Computed values

r²SCAN gives V$_{4}$ZnGaC$_{2}$ (P$\bar{6}$m2, #187) a shear modulus of 123 GPa, a Young's modulus of 300 GPa, a Poisson ratio of 0.22, a density of 6.38 g/cm³, a hydrostatic bulk modulus of 179 GPa and a universal anisotropy index of 0.06.
r²SCAN gives Cu$_{3}$VTe$_{3}$S (R3m, #160) (remark: signs depend on the cell's orientation) a second-harmonic coefficient (d22) of 34.0 pm/V, a second-harmonic coefficient (d33) of 14.1 pm/V and a second-harmonic coefficient (d31) of 5.61 pm/V.
r²SCAN+rVV10 predicts that La$_{2}$PdTe (Cmcm, #63) has an elastic constant (C44) of 22.5 GPa, an elastic constant (C55) of 49.9 GPa and an elastic constant (C66) of 13.9 GPa.
HSE06 predicts that Ga7NP6 (I-4m2) (remark: doubtful: it includes the strain energy of another functional's geometry) has a formation energy of -0.42 eV per atom.
r²SCAN+U predicts that TlNiCo$_{3}$O$_{8}$ (C2/m, #12) has a nearest neighbours (Co–O) of 1.85 Å, a nearest neighbours (Ni–O) of 1.90 Å and a nearest neighbours (Tl–O) of 2.14 Å.
r²SCAN gives Sr$_{4}$SnO$_{6}$ (R$\bar{3}$c, #167) an energy above hull of 25 meV/atom, a cohesive energy of 5.24 eV/atom, a density of 5.51 g/cm³ and a formation energy with spin-orbit coupling of -2.737 eV/atom.
r²SCAN gives CaLaZn$_{4}$ (Imm2, #44) a states at the Fermi level of 0.76 per eV per atom.
r²SCAN+rVV10 predicts that CaBi$_{2}$Te$_{4}$ (R$\bar{3}$m, #166) has a bulk modulus of 31 GPa.
r²SCAN+rVV10 shifted to the HSE06 gap predicts that K$_{2}$ThSb$_{2}$O$_{6}$ (P$\bar{3}$m1, #164) has a refractive index at long wavelengths of 1.82, an electronic permittivity of 3.31, a refractive index at 589 nm of 1.86, a birefringence at long wavelengths of 0.078, a birefringence at 589 nm of 0.094 and a Abbe number of 25.
r²SCAN predicts that non-crystalline Zr$_{0.62}$Si$_{0.38}$ (remark: a learned potential made the glass) has a density of 5.688 g/cm³, a mean coordination of 11.823, a mean bond length of 3.047 Å and a formation energy of -0.603 eV/atom.
r²SCAN+U and HSE06 predicts that ZrTiMoO$_{6}$ (Pc, #7) has a highest polar longitudinal frequency of 787 cm-1.
r²SCAN predicts that CoNi3Cu (R3m) has a permittivity at 633 nm (ε1) of -12 and a permittivity at 633 nm (ε2) of 20.